crystal, method, grain boundary segregation free energy [eV], segregation energy at the most favorable site [eV], volume misfit of the solute atom [Å^3]
Cu with Tl in solid solution (600 K), r²SCAN, -0.718, -1.13, 12.2